According to r2SCAN, SrY3Zn4 (P4/mmm) has an energy above the convex hull of 68 meV per atom, a cohesive energy of 2.80 eV/atom, a DOS at EF of 0.75 per eV per atom, a band value of the electronic specific heat coefficient of 14.08 mJ/(mol K²) and a calculated density of 5.33 g/cm³.
According to r2SCAN, IrNiRh (I4mm) has an energy above the convex hull of 62 meV per atom, a cohesive energy of 5.70 eV/atom, a DOS at EF of 1.21 per eV per atom, a band value of the electronic specific heat coefficient of 8.55 mJ/(mol K²), a calculated density of 15.21 g/cm³ and a formation energy per atom including spin-orbit coupling of 0.031 eV/atom.
According to r2SCAN, Ni5Sc6 (Immm) has an energy above the convex hull of 31 meV per atom, a cohesive energy of 4.71 eV/atom, a DOS at EF of 0.67 per eV per atom, a band value of the electronic specific heat coefficient of 17.4 mJ/(mol K²) and a calculated density of 5.08 g/cm³.
According to r2SCAN, EuGeHRh (P4/nmm) has an energy above the convex hull of 0.0 meV per atom, a cohesive energy of 4.29 eV/atom, a DOS at EF of 0.71 per eV per atom, a band value of the electronic specific heat coefficient of 6.72 mJ/(mol K²) and a calculated density of 8.13 g/cm³.
According to r2SCAN+rVV10, cotunnite (lead chloride) (PbCl2) has an isochoric molar heat capacity at 50 K of 35.1 J/(mol K), an isochoric molar heat capacity at 100 K of 57.9 J/(mol K), an isochoric molar heat capacity at 200 K of 69.6 J/(mol K), an isochoric molar heat capacity at 298 K of 72.3 J/(mol K), an isochoric molar heat capacity at 600 K of 74.1 J/(mol K) and an isochoric molar heat capacity at 1000 K of 74.7 J/(mol K). In the lab, it shows a heat capacity of 77.1 J/(mol K) (C23, 298.15 K).
At the r2SCAN level, IrMnZn2 (I4/mmm) shows an energy above the convex hull of 0.0 meV per atom, a cohesive energy of 3.66 eV/atom, a DOS at EF of 0.33 per eV per atom, a band value of the electronic specific heat coefficient of 3.16 mJ/(mol K²), a calculated density of 11.37 g/cm³ and a formation energy per atom including spin-orbit coupling of -0.328 eV/atom.
According to r2SCAN, BaFGaO4Sr2 (I4/mcm) has a vibrational contribution to the entropy at 50 K of 17.1 J/(mol K), a vibrational contribution to the entropy at 100 K of 67.5 J/(mol K), a vibrational contribution to the entropy at 200 K of 162.9 J/(mol K), a vibrational contribution to the entropy at 298 K of 234.0 J/(mol K), a vibrational contribution to the entropy at 600 K of 378.0 J/(mol K) and a vibrational contribution to the entropy at 1000 K of 489.6 J/(mol K).
According to r2SCAN, Pd5Si3Sr (Cmcm) has an energy above the convex hull of 14 meV per atom, a cohesive energy of 4.77 eV/atom, a DOS at EF of 0.36 per eV per atom, a band value of the electronic specific heat coefficient of 7.65 mJ/(mol K²) and a calculated density of 7.49 g/cm³.
According to r2SCAN, Al2PtRu (P4/mmm) has an energy above the convex hull of 0.0 meV per atom, a cohesive energy of 5.80 eV/atom, a DOS at EF of 0.14 per eV per atom, a band value of the electronic specific heat coefficient of 1.28 mJ/(mol K²), a calculated density of 10.68 g/cm³ and a formation energy per atom including spin-orbit coupling of -0.995 eV/atom.
At the PET-OMAD-S (machine-learned potential) level, As2CaIn2 (R-3m) shows an entropy S at T = 298.15 K of 195.85 J/(mol K).
According to r2SCAN, SbSn3Zr5 (P63/mcm) has an energy above the convex hull of 11 meV per atom, a cohesive energy of 5.22 eV/atom, a DOS at EF of 0.40 per eV per atom, a band value of the electronic specific heat coefficient of 8.46 mJ/(mol K²), a calculated density of 7.69 g/cm³ and a formation energy per atom including spin-orbit coupling of -0.696 eV/atom.
At the r2SCAN level, ScRuAs (Ima2) shows an energy above the convex hull of 0.0 meV per atom, a cohesive energy of 5.47 eV/atom, a DOS at EF of 0.34 per eV per atom, a band value of the electronic specific heat coefficient of 2.40 mJ/(mol K²) and a calculated density of 7.59 g/cm³.
At the r2SCAN+rVV10 level, CH10AlFN2O6P2 (Cmcm) shows an isochoric molar heat capacity at 50 K of 28 J/(mol K), an isochoric molar heat capacity at 100 K of 87 J/(mol K), an isochoric molar heat capacity at 200 K of 193 J/(mol K), an isochoric molar heat capacity at 298 K of 260 J/(mol K), an isochoric molar heat capacity at 600 K of 380 J/(mol K) and an isochoric molar heat capacity at 1000 K of 455 J/(mol K).
At the r2SCAN level, Zn2Sn2AsP3 (C2) shows a vibrational contribution to the entropy at 50 K of 28.8 J/(mol K), a vibrational contribution to the entropy at 100 K of 83.2 J/(mol K), a vibrational contribution to the entropy at 200 K of 178.4 J/(mol K), a vibrational contribution to the entropy at 298 K of 247.2 J/(mol K), a vibrational contribution to the entropy at 600 K of 379.2 J/(mol K) and a vibrational contribution to the entropy at 1000 K of 480.0 J/(mol K).
At the r2SCAN+rVV10 level, BaCaS2 (R-3m) shows an isochoric molar heat capacity at 50 K of 27.2 J/(mol K), an isochoric molar heat capacity at 100 K of 63.2 J/(mol K), an isochoric molar heat capacity at 200 K of 88.0 J/(mol K), an isochoric molar heat capacity at 298 K of 94.0 J/(mol K), an isochoric molar heat capacity at 600 K of 98.4 J/(mol K) and an isochoric molar heat capacity at 1000 K of 99.2 J/(mol K).
At the PBEsol+DMFT level, an IrNb8(010) slab (Fmmm) (film 9.7 angstroms in thickness) shows a Sommerfeld coefficient γ of 28.062 mJ/(mol K²).
At the PBEsol level, AlO8ScTa2 (Imm2) shows a lowest optical-branch frequency at the BZ center (negative for an imaginary mode) of 85.45 1/cm, a mean clamped-ion dielectric constant of 5.064, a directionally averaged linear coefficient of thermal expansion (CTE) at 300 K of 4.562 ppm/°C, a mode-averaged Grüneisen parameter at T = 300 K of 1.067, a heat capacity Cp at 300 K of 222.5 J/(mol K) and an entropy S at T = 298.15 K of 209.3 J/(mol K).
According to r2SCAN, Sc3Au (Pnma) has an energy above the convex hull of 30 meV per atom, a cohesive energy of 4.38 eV/atom, a DOS at EF of 0.25 per eV per atom, a band value of the electronic specific heat coefficient of 2.40 mJ/(mol K²), a calculated density of 6.27 g/cm³ and a formation energy per atom including spin-orbit coupling of -0.536 eV/atom.
According to r2SCAN, AuSn with 4 of 10 Sn atoms replaced by Sb has a relative formation volume ΔVf/V_elements of 0.14 %, a heat of formation of -0.1156 eV/atom and an E(compound) − E(competing phases) of 0.0181 eV/atom.
According to r2SCAN, B2 RuV (Pm-3m) has an isochoric molar heat capacity at 50 K of 13.2 J/(mol K), an isochoric molar heat capacity at 100 K of 31.0 J/(mol K), an isochoric molar heat capacity at 200 K of 43.6 J/(mol K), an isochoric molar heat capacity at 298 K of 46.8 J/(mol K), an isochoric molar heat capacity at 600 K of 49.2 J/(mol K) and an isochoric molar heat capacity at 1000 K of 49.6 J/(mol K).
According to r2SCAN, WMo2Cr (P4/mmm) has an entropy S at T = 298.15 K of 114.36 J/(mol K).
At the r2SCAN level, Nb4Pd2Ta5 (C2/m) shows an energy above the convex hull of 53 meV per atom, a cohesive energy of 6.81 eV/atom, a DOS at EF of 0.74 per eV per atom, a band value of the electronic specific heat coefficient of 19.1 mJ/(mol K²), a calculated density of 12.87 g/cm³ and a formation energy per atom including spin-orbit coupling of -0.108 eV/atom.
According to r2SCAN+U, Ca3Ni3O8Pd (R-3m) has an isochoric molar heat capacity at 50 K of 27 J/(mol K), an isochoric molar heat capacity at 100 K of 106 J/(mol K), an isochoric molar heat capacity at 200 K of 234 J/(mol K), an isochoric molar heat capacity at 298 K of 297 J/(mol K), an isochoric molar heat capacity at 600 K of 352 J/(mol K) and an isochoric molar heat capacity at 1000 K of 366 J/(mol K).
At the r2SCAN level, AgAs2La2MnO2 (P-4m2) shows an isochoric molar heat capacity at 50 K of 61.6 J/(mol K), an isochoric molar heat capacity at 100 K of 120.0 J/(mol K), an isochoric molar heat capacity at 200 K of 167.2 J/(mol K), an isochoric molar heat capacity at 298 K of 183.2 J/(mol K), an isochoric molar heat capacity at 600 K of 195.2 J/(mol K) and an isochoric molar heat capacity at 1000 K of 197.6 J/(mol K).
According to r2SCAN, LiRu3Y4 (P4/mmm) has an energy above the convex hull of 0.0 meV per atom, a cohesive energy of 4.91 eV/atom, a DOS at EF of 0.40 per eV per atom, a band value of the electronic specific heat coefficient of 7.52 mJ/(mol K²) and a calculated density of 6.81 g/cm³.
At the r2SCAN level, CrRuZn (I4mm) shows an energy above the convex hull of 68 meV per atom, a cohesive energy of 3.76 eV/atom, a DOS at EF of 0.33 per eV per atom, a band value of the electronic specific heat coefficient of 2.37 mJ/(mol K²) and a calculated density of 9.02 g/cm³.
At the r2SCAN level, Al5Mg5Sr2 (Pmmm) shows an energy above the convex hull of 52 meV per atom, a cohesive energy of 2.63 eV/atom, a DOS at EF of 0.39 per eV per atom, a band value of the electronic specific heat coefficient of 11.0 mJ/(mol K²) and a calculated density of 2.55 g/cm³.
According to r2SCAN+rVV10, Ge–Te–Se glass (42 at.% Ge, 29 at.% Te and 29 at.% Se) (remark: a learned potential made the glass) has a vibrational contribution to the entropy at 300 K of 5.18 k_B per atom and a zero-point energy of 23.8 meV per atom.
At the PBEsol+DMFT level, palladium (Pd) (R-3m) shows a Sommerfeld coefficient γ of 8.053 mJ/(mol K²). In the lab, Pd (Fm-3m) shows a Sommerfeld coefficient of 9.42 mJ/(mol K²) (low-temperature calorimetry).
According to r2SCAN, B2CoIrY (I-4m2) has an energy above the convex hull of 31 meV per atom, a cohesive energy of 6.32 eV/atom, a DOS at EF of 0.29 per eV per atom, a band value of the electronic specific heat coefficient of 3.45 mJ/(mol K²), a calculated density of 9.26 g/cm³ and a formation energy per atom including spin-orbit coupling of -0.650 eV/atom.
At the PBEsol+DMFT level, Cr2N4VW (P3m1) shows a Sommerfeld coefficient γ of 12.712 mJ/(mol K²).
At the r2SCAN level, CuAl (Cmcm) shows an energy above the convex hull of 54 meV per atom, a cohesive energy of 3.93 eV/atom, a DOS at EF of 0.24 per eV per atom, a band value of the electronic specific heat coefficient of 1.12 mJ/(mol K²) and a calculated density of 5.65 g/cm³. Experiment gives CuAl (body-centered orthorhombic) a density of 5.13 g/cm³.